[r²SCAN] LaNbSi in P4/nmm, no. 129: ρ = 6.15 g/cm3, ΔE vs. competing phases = 25 meV per atom, density of states at the Fermi level = 0.49 per eV per atom
[r2SCAN+rVV10] Sc2Te3 (scandium(III) telluride) in P-3m1, no. 164: ρ = 5.14 g/cm3, cohesive energy Ec = 4.56 eV per atom; vs observed: Sc2Te3 (hexagonal): density 5.29 g/cm³ (298 K); Sc2Te3 (phase not stated): cohesive energy 4.38 eV per atom (heats of formation)
[r2SCAN+U] Y4NiMn3O12 in P-1, no. 2: ρ = 5.77 g/cm3, ΔE vs. competing phases = 8 meV per atom
[r2SCAN+rVV10] NiAs-type scandium monotelluride: ρ = 5.66 g/cm3, ΔE vs. competing phases = -16 meV per atom, cohesive energy Ec = 4.72 eV per atom, density of states at the Fermi level = 0.68 per eV per atom; vs observed: density 5.65 g/cm³ (hexagonal, 298 K)
[r²SCAN] CaMo2B6 in Immm: ρ = 5.27 g/cm3
[r2SCAN+rVV10] amorphous Si57Al43 oxynitride with 10% N (remark: a learned potential made the glass): mass density = 2.70 g/cm3
[r²SCAN] Mg3HgO4 in P4/nmm, no. 129: ρ = 6.331 g/cm3, mean distance to the closest neighbouring atom = 2.085 angstrom, a = 3.133 angstrom, lattice parameter c = 18.04 angstrom, mean distance between the mercury site and the 6 closest atoms = 2.307 angstrom
[r²SCAN] AcOCl (actinium oxychloride) in P4/nmm, no. 129: ρ = 7.14 g/cm3, ΔE vs. competing phases = -235 meV per atom, cohesive energy Ec = 6.07 eV per atom; vs observed: density 7.23 g/cm³ (PbFCl type, X-ray density from lattice constants, X-ray diffraction)
[r2SCAN+rVV10] NiAuO2(NO3) in Pbca, no. 61: ρ = 6.06 g/cm3, ΔE vs. competing phases = 43 meV per atom, cohesive energy Ec = 3.97 eV per atom
[GGA-PBEsol] Sr2HfZrO6 in P4/m: ρ = 6.588 g/cm3, a = 5.731 angstrom, lattice parameter c = 4.151 angstrom, mean interatomic distance between zirconium and its 6 nearest neighbouring atoms = 2.082 angstrom, mean interatomic distance between hafnium and its 6 nearest neighbouring atoms = 2.068 angstrom
[r2SCAN+rVV10] ZnAl2TaS6 in P21/c: ρ = 4.15 g/cm3, ΔE vs. competing phases = 55 meV per atom, cohesive energy Ec = 4.76 eV per atom, density of states at the Fermi level = 0.13 per eV per atom
[r2SCAN+rVV10] Be5Sb2Te4 in I41/amd, no. 141: ρ = 5.16 g/cm3, ΔE vs. competing phases = 22 meV per atom, cohesive energy Ec = 3.50 eV per atom
[r²SCAN] TiIn2Sn in Pbam, no. 55: ρ = 7.31 g/cm3, ΔE vs. competing phases = 24 meV per atom, cohesive energy Ec = 3.37 eV per atom, density of states at the Fermi level = 0.42 per eV per atom
[r2SCAN+rVV10] Rb3NbTe2Se2 in Pnma, no. 62: ρ = 4.14 g/cm3, ΔE vs. competing phases = -3 meV per atom, cohesive energy Ec = 3.63 eV per atom
[r2SCAN+rVV10] Ge0.28Sb0.39Se0.33 glass (remark: a learned potential made the glass): mass density = 5.43 g/cm3
[r2SCAN+rVV10] GaGeBi2 in R3m, no. 160: ρ = 7.61 g/cm3, cohesive energy Ec = 2.95 eV per atom, density of states at the Fermi level = 0.27 per eV per atom
[r²SCAN] Au2Cu2TiS4 in I-42m: ρ = 6.621 g/cm3, mean distance to the closest neighbouring atom = 2.354 angstrom, a = 5.504 angstrom, lattice parameter c = 11.54 angstrom, mean distance between the gold site and the 4 closest atoms = 2.545 angstrom
[HSE06+D3] SiNH6F in R3m, no. 160: ρ = 1.217 g/cm3, mean distance to the closest neighbouring atom = 1.301 angstrom, a = 4.540 angstrom, lattice parameter c = 15.40 angstrom, mean distance between the silicon site and the 3 closest atoms = 1.468 angstrom
[r²SCAN] Cu2Mn3O8 in C2/m, no. 12: ρ = 5.37 g/cm3, ΔE vs. competing phases = 17 meV per atom, cohesive energy Ec = 4.70 eV per atom; vs observed: density 5.23 g/cm³ (monoclinic, single crystal, directly measured density, not X-ray)
[r²SCAN] La2Si in P-62m, no. 189: ρ = 5.75 g/cm3
[r2SCAN+rVV10] Sn0.66Si0.27Zn0.07O1.93 glass (remark: a learned potential made the glass): mass density = 5.271 g/cm3, Young's modulus = 93.945 GPa, average cation coordination number = 5.189, mean bond length = 1.968 angstrom, formation energy per atom (E_form) = -2.013 eV per atom
[r²SCAN] La2IrCu3 in R-3m, no. 166: ρ = 10.04 g/cm3, ΔE vs. competing phases = 106 meV per atom, cohesive energy Ec = 4.72 eV per atom, density of states at the Fermi level = 0.66 per eV per atom
[r2SCAN+rVV10] Mn3InGaAs4 in Cmmm, no. 65: ρ = 6.47 g/cm3, ΔE vs. competing phases = 287 meV per atom, cohesive energy Ec = 3.27 eV per atom, density of states at the Fermi level = 0.45 per eV per atom
[r²SCAN] TmGaAs in Cmcm, no. 63, ISPIN = 1: ρ = 7.90 g/cm3, density of states at the Fermi level = 0.194 per eV per atom